First-principles data

crystal, symmetry, case, theory, remark, result
ordered Mg0.5Zn0.5Te, P-4m2, "lithium incorporated on the zinc sublattice (LiZn), growth conditions most conducive to defect formation", r2SCAN+rVV10 with HSE06 band edges, further charges may be stable, defect formation energy at the valence band maximum (q = 0) 1.04 eV; defect formation energy at the valence band maximum (q = -1) 1.29 eV
Nb2Se, -, "(100)-cut slab, around 14 angstroms thick, outermost niobium swapped out for tantalum", optB88-vdW, -, E_vac − E_F 3.8 eV
TiFe8Ru2Si9, R-3m, -, PBEsol, -, calculated band gap E_g 0.0 eV
CeZnGa, P6_3/mmc, -, r2SCAN, -, total magnetic moment per atom 0.0 μB per atom
Nd2BiN2, I4/mmm, -, r2SCAN+rVV10, -, volumetric mass density 7.49 g cm⁻³; decomposition energy (negative if stable) 471 meV per atom; D(E_F) 0.43 per eV per atom
Au2SnSb, P6_3/mmc, -, "r2SCAN, from the Fermi surface", -, ⟨ħω_p⟩ 6.46 eV
Ti2PtN, R-3m, -, r2SCAN, -, bandwidth of hyperbolic dispersion 0.00 eV; interband ε_2 averaged over 800–2500 nm 46
LiThBiS, P4/nmm, -, r2SCAN shifted to the HSE06 gap, -, calculated blueshift of the absorption onset from the bandgap 0.53 eV; direct absorption onset at α = 10 μm⁻¹ 1.64 eV; coefficient of direct absorption for 589 nm light 30 per μm; maximum theoretical PV efficiency for a 0.5-micrometer-thick absorber (direct absorption only) 12.6 %